First-principles data

compound	symmetry	method	result
Zr4CoP	I422	r2SCAN meta-GGA	E_f -0.69 eV per atom
NaMn₂GaO₄	Pmn2₁	r2SCAN meta-GGA	site magnetic moment (max.) 3.94 μ_B; saturation magnetization 0.00 T; ferromagnetic stabilization energy relative to the lowest competing magnetic order -103 meV per magnetic atom